Calculated properties

| compound | symmetry | system | functional | remark | result |
|---|---|---|---|---|---|
| 45.5SiO2·19.8Y2O3·24SrO·10.8TiO2 glass | - | - | r²SCAN | a learned potential made the glass | ΔE_form -3.349 eV atom⁻¹ |
| TiSi3NbC5 | No. 156 | - | SCAN | - | DOS within ~0.2 eV of EF 0.292 states/eV per atom |
| Ba2Au4Zn3In | P-4m2 | - | r²SCAN | - | K0 64 GPa |
| Sc6Zn2CO | No. 225 | - | r²SCAN | - | ε1 at 633 nm 2.4; dielectric loss factor ε″ at 633 nm wavelength 17 |
| LaRhP | P63/mmc | - | r²SCAN | metallic, and in good metals electrons carry most of the heat | Pugh's ratio B/G 3.32; compressional wave velocity 4.80 km s⁻¹; transverse sound velocity 2.23 km s⁻¹; Debye-averaged speed of sound 2.51 km s⁻¹; ΘD 272 K; κph,min 0.68 W m-1 K-1 |
| Ca8AsP3I4 | No. 166 | V_P center | r2SCAN+rVV10 with HSE06 band edges | further charges may be stable | (+2/+1) CTL above the VBM 0.95 eV; (+2/+1) CTL below the CBM 1.32 eV |
| 44.9Nb2O5·33.3TiO2·21.7ZrO2 glass | - | - | r2SCAN+rVV10 | a learned potential made the glass | Cahill–Pohl κ_min at 300 K 0.93 W m-1 K-1; glass-limit thermal conductivity from Cahill's formula for T ≫ ΘD 1.0 W m-1 K-1; longitudinal elastic wave speed 5.02 km s⁻¹; shear wave velocity 2.74 km s⁻¹ |
| Ti2TaIr | P4/mmm | - | BEEF-vdW | - | DOS within ~0.2 eV of EF 0.915 states/eV per atom; average vF 3.541 10⁵ m/s; total energy with respect to the Ama2 structure 45.21 meV per atom |